Computed values

DFT-r2SCAN run on Sr2Li3C6O6N6F (P6_3/m) finished: hole mass (in the ab plane) = 7.3 m_e, hole mass (along c) = 2.5 m_e
r²SCAN+U run on NaMgCrF6 (P-31c) finished: hole mass (in the ab plane) = 34 m_e, hole mass (along c) = 38 m_e
DFT-r2SCAN run on W2AlTlO8 (P-3m1) finished: hole mass (in the ab plane) = 3.0 m_e, hole mass (along c) = 3.7 m_e
r²SCAN+rVV10 run on C11H8O4 (P-1) finished: hole mass (at 2° from a) = 3.2 m_e, hole mass (at 19° from the normal to the ac plane) = 6.1 m_e
DFT-r2SCAN run on NaVP2S6 (Fdd2) finished: hole mass (along b) = 6.5 m_e, hole mass (along a) = 9.8 m_e, hole mass (along c) = 15 m_e
r²SCAN+rVV10 run on C9H14ClNO6 (C2/c) finished: hole mass (along a) = 5.4 m_e
r²SCAN+rVV10 run on ErK3Cl6 (P2_1/c) finished: hole mass (along c) = 4.5 m_e, hole mass (along b) = 11 m_e
DFT-r2SCAN run on ThSrLi2F8 (I-4) finished: hole mass (in the ab plane) = 14 m_e, hole mass (along c) = 20 m_e
r²SCAN+rVV10 run on PbCsI2Cl (P4/mmm) finished: hole mass (in the ab plane) = 0.14 m_e, hole mass (along c) = 0.26 m_e
r²SCAN+rVV10 run on SnCd2As4 (Pnma) finished: hole mass (along a) = 0.18 m_e, hole mass (along c) = 0.79 m_e, hole mass (along b) = 0.98 m_e
r²SCAN+rVV10 run on InBiSr2Se5 (Cmc2_1) finished: hole mass (along a) = 0.45 m_e, hole mass (along c) = 0.49 m_e, hole mass (along b) = 3.3 m_e
DFT-r2SCAN run on RaZrP2O8 (C2/m) finished: hole mass (along b) = 1.8 m_e, hole mass (at 10° from [10−1]) = 3.2 m_e, hole mass (at 6° from [101]) = 22 m_e